Simulation summary

When AlFe3 (space group I4/mmm) is calculated with r2SCAN + SOC, the magnetic anisotropy constant is 1.95 MJ/m³, the magnetic anisotropy energy is 0.20 meV per magnetic atom, the magnetic anisotropy field is 2.8 T, the magnetic hardness parameter is 0.88, the bound on the energy product is 626 kJ/m³ and the spin magnetisation is 1.77 T. As measured, AlFe3 (D03, Fm-3m) has a magnetic anisotropy constant of -0.008 MJ/m³ (300 K, ordered). As measured, AlFe3 (phase not stated) has a saturation magnetisation of 1.4 T (13 wt% Al). When Rh4PdAl5 (space group P4/mmm) is calculated with DFT-r2SCAN, the formation energy is -1.10 eV per atom. When Zn2GdKGe2 (space group P63/mmc) is calculated with DFT-r2SCAN, the density is 5.42 g/cm³, the energy above competing phases is 52 meV/atom, the cohesive energy is 3.02 eV/atom and the states at Fermi level is 0.35 per eV per atom. When YZr2Cu6 (space group P6/mmm) is calculated with DFT-r2SCAN (remark: metallic, and in good metals electrons carry most of the heat), the bulk over shear modulus is 3.20, the longitudinal sound speed is 4.57 km/s, the transverse sound speed is 2.15 km/s, the mean sound speed is 2.42 km/s, the Debye temperature is 286 K and the minimum lattice thermal conductivity is 0.78 W/(m K). We ran DFT-r2SCAN on SnAu9Ca2 (space group C2/m) and found that its density of states within about 0.4 eV of the Fermi level is 0.354 states/eV per atom. When Ga2MgN2 (space group R-3m) is calculated with DFT-HSE06, the calculated band gap is 2.35 eV. When FrScSe2 (space group R-3m) is calculated with DFT-HSE06, the formation energy is -1.72 eV per atom. We ran DFT-r2SCAN on Zr2OS3 (space group C2/m) and found that its formation energy is -2.21 eV per atom. We ran DFT-r2SCAN on SrSnP2O8 (space group C2/c) (at 600 K) and found that its lattice thermal conductivity is 1.7 W/(m K), its isotopically pure lattice thermal conductivity is 1.7 W/(m K), its lattice thermal conductivity in 100 nm grains is 1.5 W/(m K), its lattice thermal diffusivity is 0.63 mm²/s, its isochoric heat capacity is 2.69 MJ/(m³ K) and its heat capacity weighted anharmonic linewidth percent of frequency is 4.9. We ran GFN1-xTB (tight binding) on ordered Ge0.4375Si0.5625 (space group P3m1) and found that its volume is 23.0 Å³ per atom. We ran r2SCAN+rVV10 and r2SCAN on Sn2Cs2O3 (space group Pnma) and found that its hole Frohlich coupling is 5.78 and its mean longitudinal polar phonon is 31 meV. When C9H12Br2CuN4O3 (space group P-1) is calculated with r2SCAN+rVV10, the energy above hull is 213 meV/atom, the cohesive energy is 4.58 eV/atom and the density is 2.32 g/cm³. When Os3Th7 (space group P63mc) is calculated with DFT-r2SCAN, the absorption of a small sphere in water (400 to 700 nm) is 13 μm²/μm³ and the absorption of a small sphere in water (700 to 1350 nm) is 3.1 μm²/μm³. We ran DFT-PBEsol on CoSn4 (space group Ccce) (on the lattice of AuSn4) and found that its density of states within about 0.2 eV of the Fermi level is 0.584 states/eV per atom. When SnGaAg2Sr (space group C2) is calculated with DFT-r2SCAN, the density of states within about 0.4 eV of the Fermi level is 0.389 states/eV per atom. We ran DFT-r2SCAN on Gd (space group Cmme) and found that its mean Bader charge (Gd) is 0.00 e.